First-principles data

r²SCAN predicts that the 119Sn Mössbauer resonance in trigonal Sn2Tl2Si2O7 in P-3m1 has an isomer shift against CaSnO3 or SnO2 (Sn) of 2.50 mm/s, a quadrupole splitting (Sn) of 2.00 mm/s, a field gradient Vzz (Sn) of -24.2 ×10²¹ V/m² and a field gradient's asymmetry (Sn) of 0.00.
r²SCAN predicts that ScHfZr4Ge4 in P4/m has a ratio of the second-greatest to the greatest of the three principal plasma energies of 0.76, a share of sunlight that a flat surface absorbs of 49 %, a transmittance of daylight through a film 10 nm thick of 26 %, a plasmonic quality −ε1/ε2 at 633 nm of 0.00, a reflectance at 633 nm of 47 % and a contrast of the reflectance between polarisations at 633 nm of 1 points.
r²SCAN predicts that triclinic Mo8VCu15O32 in P1 has a formation energy of -1.4 eV/atom.
r2SCAN+rVV10 gives triclinic C16H20MnN8O6 in P-1 a mean Bader charge (Mn) of 1.60 e, a mean Bader charge (C) of 0.38 e, a mean Bader charge (O) of -1.27 e, a mean Bader charge (N) of -0.54 e and a mean Bader charge (H) of 0.21 e.
r2SCAN+U gives hexagonal CoRb3O3 in P63/m an electron mass (in the ab plane) of 0.53 m_e and an electron mass (along c) of 0.75 m_e.
r²SCAN predicts that Ni2MnGe in P4/mmm has a formation energy of -0.3 eV/atom.
HSE06 gives Vac_O-Vac_Y in cubic Y2O3 (remark: the host may rearrange around v_O–v_Y(+3); the host may rearrange around v_O–v_Y(+2)) a transition level above valence band (+3/+2) of 0.50 eV and a transition level below conduction band (+3/+2) of 5.16 eV.
the study of a defect (r2SCAN, against HSE06's band edges) predicts that Zn_i in orthorhombic Ag2GeO3 in P212121 has a defect's formation energy in mid-gap, under the growth that favours it of 1.95 eV and an interstitial's formation energy in mid-gap, from its element of -1.08 eV.